Crystal  Theory  Remark  Result
tetragonal ZrSiSe (001)/bixbyite Lu2O3 (100) interface  r2SCAN+rVV10  this method failed a lab check: work of separation  work of separation 1.17 J m-2
cubic RbCl (110)/yellow TlI (001) interface  r2SCAN+rVV10  -  work of separation 0.403 J m-2; minimum interfacial distance 3.06 Å; interface dipole barrier -0.741 eV
F-43m CuBr(110) on I-42d CuInSe2(110)  r2SCAN+rVV10  -  work of separation 0.66 J m-2; minimum distance across the interface 2.32 Å; interface dipole potential step 0.00 eV
Sn(100) on ZrO2-ended BaZrO3(001) (cubic perovskite structure)  r2SCAN+rVV10  this method failed a lab check: a work of adhesion's change between two substrates  work of separation 0.640 J m-2; metal–substrate work of adhesion Wa (not exceeding 2σ_metal) 0.638 J m-2; wetting angle 85.7 deg
InSe (0001) [P-6m2]/cubic Rb2SnCl6 (111) interface  r2SCAN+rVV10  -  work of separation 0.212 J m-2; minimum interfacial distance 3.51 Å; interface dipole barrier 0.209 eV
B2 NdZn (110)/NaCl-type HgPo (110) interface  r2SCAN+rVV10  -  work of separation 2.29 J m-2; minimum interfacial distance 2.69 Å; work function difference (NdZn minus HgPo) -1.41 eV
P63mc GaN(11-20) on Pnma LaInO3(110)  r2SCAN+rVV10  -  work of separation 1.99 J m-2; minimum interfacial distance 1.86 Å; interface dipole barrier 1.13 eV
monoclinic Y2GeO5 (20-1)/rhombohedral RbErO2 (0001) interface  r2SCAN+rVV10  -  work of separation 0.191 J m-2; minimum interfacial distance 3.08 Å; interface dipole barrier 0.869 eV
cubic RbF (100)/orthorhombic Sr3Sn2O7 (100) interface  r2SCAN+rVV10  -  work of separation 0.955 J m-2; minimum interfacial distance 2.56 Å; interface dipole barrier -0.954 eV
cubic TiC (100)/hexagonal Cd (0001) interface  r2SCAN+rVV10  -  work of separation 1.28 J m-2; minimum interfacial distance 2.30 Å; work function difference (TiC minus Cd) 0.708 eV
body-centered cubic W (111)/hexagonal YSF (0001) interface, fit 2  r2SCAN+rVV10  this method failed a lab check: work of separation  work of separation 0.985 J m-2
Ta(110) on BAs(110) (zinc blende structure)  r2SCAN+rVV10  this method failed its lab check  work of separation 3.85 J m-2; metal–substrate work of adhesion Wa (not exceeding 2σ_metal) 3.85 J m-2; wetting angle 70 deg
tetragonal CoPt (100)/monoclinic Sc2Si2O7 (110) interface  r2SCAN+rVV10  this method failed a lab check: work of separation  work of separation 1.04 J m-2
film of Cu (111) on TeO2 (101) (paratellurite structure)  r2SCAN+rVV10  this method failed a lab check: a work of adhesion's change between two substrates  work of separation 0.780 J m-2; metal–substrate work of adhesion Wa (not exceeding 2σ_metal) 0.780 J m-2; wetting angle 125 deg
face-centered cubic Au (110)/tetragonal CdSiAs2 (101) interface  r2SCAN+rVV10  this method failed a lab check: work of separation  work of separation 1.41 J m-2
tetragonal Mo2B (101)/orthorhombic PtSi (101) interface  r2SCAN+rVV10  -  work of separation 4.07 J m-2; minimum interfacial distance 1.99 Å; work function difference (Mo2B minus PtSi) -0.980 eV